Computed values

Compound & Symmetry & Theory & Result & experimental value \\
\hline
HoGa3 & P63/mmc & r2SCAN & formation energy relative to the convex hull 13 meV atom⁻¹; total density of states (TDOS) at E$_F$ 0.34 per eV per atom; bare linear specific-heat coefficient γ$_b$ 3.24 mJ/(mol K²); ρ 8.31 g/cm^3 & HoGa3 (δ, β-PuAl3 type, P63/mmc): density = 8.26 g/cm³ (X-ray diffraction) \\
Au5InSb & P4/mmm & r2SCAN & formation energy relative to the convex hull 70 meV atom⁻¹; E$_{coh}$ 3.18 eV per atom; total density of states (TDOS) at E$_F$ 0.32 per eV per atom; bare linear specific-heat coefficient γ$_b$ 5.25 mJ/(mol K²); ρ 14.26 g/cm^3; heat of formation with spin-orbit effects included -0.021 eV per atom & - \\
AlCr$_5$Se$_8$ & F$\bar{4}$3m & r2SCAN & S$_{vib}$(50 K) 38 J/(mol K); S$_{vib}$(100 K) 136 J/(mol K); S$_{vib}$(200 K) 314 J/(mol K); S$_{vib}$(298 K) 438 J/(mol K); S$_{vib}$(600 K) 673 J/(mol K); S$_{vib}$(1000 K) 850 J/(mol K) & - \\
CdAl2 & P-3m1 & r2SCAN, harmonic & upper edge divided by lower edge of the lowest-frequency gap in the r2SCAN phonon spectrum (set to 1 without a gap) 1; ZPVE (r²SCAN) 29.5 meV atom⁻¹; vib. entropy (298 K, r2SCAN) 107.4 J/(mol K) & - \\